DFT results

According to PET-OMat-S+D3(BJ) (machine-learned potential), SmSI (R-3m, No. 166) has a unit cell volume (hexagonal axes, Z = 6) of 577.0 Å³.
At the HSE06 hybrid DFT level, PbCd3SSe3 (Pmm2, No. 25) shows a unit cell volume of 243.9 Å³ and a number of formula units Z of 1.
At the EAM (force field) level, NiCuAl2 (R3m) (remark: doubtful: it relaxed to a cell whose proportions differ from the given one's by over 8%) shows a unit cell volume (hexagonal axes) of 169.3 Å³ and a number of atoms in the cell of 12.
At the HSE06+D3 level, Na5CuSb2 (Pmma) shows a unit cell volume (16 atoms) of 359.5 Å³.
At the r2SCAN+U level, LiCdCrF6 (P-31c) shows a unit cell volume (Z = 2) of 213.8 Å³.
According to r2SCAN meta-GGA, CrV2AsSe2 (Cmcm, No. 63) has a unit cell volume (24 atoms) of 427.4 Å³.
According to DFT (PBE), Nb3VC2N2 (P-6m2) has a unit cell volume (8 atoms) of 98.67 Å³.
According to DFT-LDA, rock-salt MgO has a unit cell volume of 71.85 Å³ and a number of atoms in the cell of 8.
According to PET-OMat-S (machine-learned potential), ordered Hf0.5Ti0.5WO4 (Pmmm, No. 47) (remark: doubtful: it relaxed to a cell whose proportions differ from the given one's by over 8%) has a unit cell volume (12 atoms) of 145.0 Å³.
At the SevenNet-l3i5 (machine-learned potential) level, TaW7As8 (Cm, No. 8) shows a unit cell volume (Z = 2) of 535.1 Å³ and a volume per atom of 16.72 Å³.
According to r2SCAN meta-GGA, Hf2TaGe2 (P4/mbm, No. 127) has a unit cell volume of 178.6 Å³ and a number of atoms in the cell of 10.
According to DFT (PBEsol), CsRbPtH4 (I-4m2, No. 119) has a unit cell volume (Z = 2) of 306.5 Å³ and a volume per atom of 21.89 Å³.
According to r2SCAN meta-GGA, Bi7O8(SO4)3 (P1, No. 1) has a unit cell volume (60 atoms) of 790.2 Å³.
According to DFT (PBEsol), Sc2Rh4Cu2B (I4/mmm) has a unit cell volume of 240.6 Å³ and a number of atoms in the cell of 18.
According to RPBE, ZrWC (Ima2, No. 46) has a unit cell volume of 164.0 Å³ and a number of formula units Z of 4.
According to PBE+D3(BJ), rhombohedral Bi2Se3 (R-3m, No. 166) has a unit cell volume (hexagonal axes) of 423.1 Å³, a number of atoms in the cell of 15 and a volume per atom of 28.21 Å³.
According to SevenNet-l3i5 (machine-learned potential), Ba3Sr (Fm-3m) has a unit cell volume (16 atoms) of 1006 Å³ and a volume per atom of 62.85 Å³.
According to MACE-MPA-0 (machine-learned potential), theta-Al2Cu has a unit cell volume (Z = 4) of 179.0 Å³ and a volume per atom of 14.92 Å³.
At the r2SCAN meta-GGA level, NaCu3HfS4 (P-43m, No. 215) shows a unit cell volume of 188.1 Å³ and a number of atoms in the cell of 9.
According to r2SCAN meta-GGA, La2FeReN5 (P4/mmm, No. 123) has a unit cell volume (9 atoms) of 115.6 Å³ and a volume per atom of 12.85 Å³.
According to PET-OMAD-S (machine-learned potential), KInTe2 (I4/mcm, No. 140) has a unit cell volume (16 atoms) of 532.4 Å³.
At the r2SCAN+rVV10 level, Bi12TiO20 (I23) shows a unit cell volume (Z = 2) of 1042 Å³ and a volume per atom of 15.79 Å³.
At the r2SCAN meta-GGA level, BaAlSi3 (I4mm) shows a unit cell volume of 214.6 Å³ and a number of atoms in the cell of 10.
At the r2SCAN meta-GGA level, LaCu3As2 (P-3m1) shows a unit cell volume (Z = 1) of 104.3 Å³.
At the DFT (PBEsol) level, HfCo2Si2 (I4/mmm, No. 139) shows a unit cell volume (10 atoms) of 129.7 Å³ and a volume per atom of 12.97 Å³.
At the r2SCAN+rVV10 level, Sn4SbTe2S (P2/m) shows a unit cell volume (Z = 1) of 229.4 Å³ and a volume per atom of 28.67 Å³.
According to DFT-LDA, Rb2Li2ThO4 (C2/m) has a unit cell volume (Z = 2) of 273.4 Å³ and a volume per atom of 15.19 Å³.
According to r2SCAN meta-GGA, Co5Ni7 (Cmmm, No. 65) has a unit cell volume (Z = 2) of 254.2 Å³ and a volume per atom of 10.59 Å³.
At the PET-OMat-S (machine-learned potential) level, δ′-NbN shows a unit cell volume (Z = 2) of 43.72 Å³.
At the DFT (PBEsol) level, WPd6In (P4/mmm, No. 123) shows a unit cell volume (Z = 1) of 120.9 Å³.
According to BEEF-vdW, MoNi2Ga (P4/mmm, No. 123) has a unit cell volume (Z = 1) of 51.47 Å³.
At the SevenNet-l3i5 (machine-learned potential) level, Ni2Fe2CoPd2 (Pm, No. 6) shows a unit cell volume of 173.5 Å³ and a number of atoms in the cell of 14.